First-principles data

With HSE06, we obtain for Mg₂AgAlTe₄ in No. 121 ((100)-plane biaxial strain: -1%) a lattice constant c of 12.35 Å, a density of 4.500 g/cm³, a mean distance to the nearest neighbour of 2.687 Å, a shortest distance from Te to its first shell of neighbours of 2.621 Å, a longest distance from Te to its first shell of neighbours of 2.826 Å and a strain normal to the (100) plane of 1.272 %.